Compound  Space group  Method  Mean Hf-site bond distance (CN = 6) [Å]
monoclinic Mo2HfSe4Te2  No. 8  r2SCAN+rVV10  2.714